YbCoIn5 (P4/mmm) was studied in r2SCAN meta-GGA, where its net moment equals 0.00 μB/formula unit.